1. CsPt2S3 (cesium platinum sulfide) [R-3m]: r2SCAN + spin-orbit coupling energy separation of the spin-split valence bands 0.00 meV, VB spin-splitting coefficient α 0.00 eV Å, spin splitting of the conduction band 0.00 meV, conduction-band spin-splitting coefficient α 0.00 eV Å
2. Ca3Sn2Se5 (calcium tin selenide) [I4/mmm]: r2SCAN+rVV10 mass per unit volume 4.74 g cm⁻³, energy above the lowest-energy combination of other phases 27 meV atom⁻¹, cohesive energy Ec 4.27 eV/atom
3. Ti6SnGeN2 [C2/m], 2 + 2 superlattice: HSE mean atomic volume 14 Å³/atom
4. Gd2(CN2)NCl [Cmmm]: r2SCAN shifted to the HSE06 gap refractive index at 589 nm for light polarized along a 2.27, index of refraction for b-polarized light (589 nm) 2.35, refractive index at 589 nm for light polarized along c 2.21